Calculated properties

orthorhombic Zn$_{3}$RhBa$_{3}$ [Cmcm, orthorhombic] | DFT-r2SCAN | rigidity modulus 10 GPa | E 27 GPa
monoclinic Bi$_{2}$Pd$_{2}$Ba [P2$_{1}$/m, monoclinic] | r²SCAN+rVV10 | rigidity modulus 20.3 GPa | E 55.6 GPa | ν 0.37 | ρ$_{calc}$ 9.80 g cm⁻³ | bulk modulus B 71.5 GPa
hexagonal Ga$_{2}$SrBaGe$_{2}$ [P6$_{3}$/mmc, hexagonal] | DFT-r2SCAN | rigidity modulus 39.5 GPa | E 92.9 GPa | ν 0.18 | ρ$_{calc}$ 5.35 g cm⁻³ | bulk modulus B 47.5 GPa | universal anisotropy 0.12
orthorhombic GaNi$_{4}$P [Pmc2$_{1}$, orthorhombic] | DFT-r2SCAN | rigidity modulus 48 GPa | E 132 GPa
monoclinic Al$_{3}$Au$_{7}$Ca$_{2}$ [P2/m, monoclinic] | DFT-r2SCAN | rigidity modulus 35.7 GPa | E 95.9 GPa | ν 0.34 | ρ$_{calc}$ 10.9 g cm⁻³ | bulk modulus B 100 GPa | universal anisotropy 0.27
trigonal Mn$_{4}$WTa [P-3m1, trigonal] | DFT-r2SCAN | rigidity modulus 114 GPa | E 263 GPa | ν 0.15 | ρ$_{calc}$ 11.7 g cm⁻³ | bulk modulus B 126 GPa | universal anisotropy 0.08
monoclinic CuTi$_{2}$O$_{10}$P$_{2}$ [P2$_{1}$/c, monoclinic] | DFT-r2SCAN | rigidity modulus 45.6 GPa | E 121 GPa | ν 0.32 | ρ$_{calc}$ 3.60 g cm⁻³ | bulk modulus B 111 GPa | universal anisotropy 0.97 [measured: density = 3.729 g/cm³ (α, powder, calculated from X-ray cell, X-ray diffraction)]
monoclinic HfCu$_{2}$Se$_{3}$ [P2$_{1}$/m, monoclinic] | r²SCAN+rVV10 | rigidity modulus 18.6 GPa | E 47.0 GPa | ν 0.27 | ρ$_{calc}$ 7.00 g cm⁻³ | bulk modulus B 25.9 GPa | universal anisotropy 4.5